DFT results

tetragonal SrCu4In2 (I4/mcm)
functional: DFT (r2SCAN)
hull distance: 79 meV/atom
energy of cohesion: 3.35 eV per atom
density of states at the Fermi energy: 0.45 per eV per atom
band value of the electronic specific heat coefficient: 7.35 mJ/(mol K²)
volumetric mass density: 7.31 g/cm^3

La6RhPt5 (C2/m)
functional: DFT (r2SCAN)
hull distance: 46 meV/atom
energy of cohesion: 5.94 eV per atom
density of states at the Fermi energy: 0.47 per eV per atom
band value of the electronic specific heat coefficient: 13.4 mJ/(mol K²)
volumetric mass density: 9.90 g/cm^3
DFT+SOC formation energy: -1.096 eV per atom

CaCo2As2 (P4/nmm)
functional: DFT (r2SCAN)
hull distance: 63 meV/atom
energy of cohesion: 3.99 eV per atom
density of states at the Fermi energy: 0.46 per eV per atom
band value of the electronic specific heat coefficient: 5.45 mJ/(mol K²)
volumetric mass density: 6.34 g/cm^3

monoclinic Sr2GaAl (P2_1/m)
functional: DFT (r2SCAN)
hull distance: 34 meV/atom
energy of cohesion: 2.86 eV per atom
density of states at the Fermi energy: 0.78 per eV per atom
band value of the electronic specific heat coefficient: 7.32 mJ/(mol K²)
volumetric mass density: 3.47 g/cm^3

trigonal Cs3SrAs2O6 (P-3m1)
functional: DFT (r2SCAN)
hull distance: 82 meV/atom
energy of cohesion: 4.13 eV per atom
density of states at the Fermi energy: 0.40 per eV per atom
band value of the electronic specific heat coefficient: 11.4 mJ/(mol K²)
volumetric mass density: 4.52 g/cm^3

Rh2MnIn (P4/mmm)
functional: DFT (r2SCAN)
hull distance: 24 meV/atom
energy of cohesion: 4.63 eV per atom
density of states at the Fermi energy: 0.38 per eV per atom
band value of the electronic specific heat coefficient: 3.56 mJ/(mol K²)
volumetric mass density: 10.17 g/cm^3

rhombohedral SrPdPtIn (R3m)
functional: DFT (r2SCAN)
hull distance: 62 meV/atom
energy of cohesion: 4.25 eV per atom
density of states at the Fermi energy: 0.42 per eV per atom
band value of the electronic specific heat coefficient: 4.00 mJ/(mol K²)
volumetric mass density: 8.73 g/cm^3
DFT+SOC formation energy: -0.731 eV per atom

Rb3LiMn2Br9 (P-3m1)
functional: r²SCAN+U+rVV10
hull distance: 22 meV/atom
density of states at the Fermi energy: 0.13 per eV per atom
band value of the electronic specific heat coefficient: 4.5 mJ/(mol K²)
volumetric mass density: 4.15 g/cm^3